* KEuI₃ in Cmcm: r2SCAN+rVV10 average electron effective mass 0.62 m_0
* palladium diphosphide in C2/c, V_P defect: r2SCAN with HSE06 band edges (remark: further charges may be stable) number of singly occupied orbitals in the 0 charge state 1, number of singly occupied orbitals in the -1 charge state 0.00
* Hf3W3Ge2Si in P-62m, on the lattice of Ti3W3Ge2Si: DFT-PBEsol lowest zone-centre optic mode frequency (negative when imaginary) 105.9 cm^-1
* BaMgO2 in P3121, holes: HSE06 with spin–orbit coupling (remark: The holes are so heavy that they may hop rather than move in bands, which the calculation assumes) thermoelectric power at 900 K and a carrier density of 1e+18 cm⁻³ 866 uV/K, thermoelectric power at 900 K and a carrier density of 1e+19 cm⁻³ 668 uV/K, thermoelectric power at 900 K and a carrier density of 1e+20 cm⁻³ 470 uV/K, thermoelectric power at 900 K and a carrier density of 1e+21 cm⁻³ 272 uV/K
* Ca₅Pt₂Sn₅ in C2/m: DFT-r2SCAN closest Pt–Sn contact distance 2.72 Å, closest Ca–Pt contact distance 2.95 Å, closest Ca–Sn contact distance 3.12 Å, distance between nearest tin atoms 3.14 Å
* VNi3P3 in P21/m: r2SCAN+rVV10 largest atomic magnetic moment 0.96 μB, μ0M 0.03 T, magnitude of the spin polarisation P at the Fermi energy 11 %
* RbUO₃Br in P2₁/m: DFT-r2SCAN average QTAIM atomic volume of Rb 27.6 Å³, average QTAIM atomic volume of U 15.3 Å³, average QTAIM atomic volume of O 16.6 Å³, average QTAIM atomic volume of Br 40.3 Å³
* GdFeO3-type bismuth manganite: DFT-r2SCAN magnitude of the spin contribution to the manganese magnetic moment in the presence of SOC 3.43 μB, total spin magnetic moment with spin-orbit coupling 3.99 μB per formula unit